Calculated properties

Y3La4S8 in No. 12 was studied in r2SCAN+rVV10, where its ħω_p equals 3.61 eV, its rms electron group velocity at EF equals 5.72 ×10⁵ m/s, its product of electrical resistivity ρ and carrier mean free path λ equals 23.1 ×10⁻¹⁶ Ω m², its ħω_p,min equals 3.57 eV, its maximum Drude plasma frequency equals 3.69 eV and its resistivity × MFP along the best axis equals 22.4 ×10⁻¹⁶ Ω m². Pt5YGe2 in No. 71 was studied in r²SCAN, where its bare conduction-electron plasma energy Ep equals 3.55 eV, its lowest of the three principal unscreened plasma energies equals 3.24 eV, its lowest-energy plasmon equals 15.20 eV, its total solar absorptance of an opaque surface equals 44 %, its daylight transmittance of a 10 nm film equals 22 % and its bandwidth of hyperbolic dispersion equals 0.00 eV.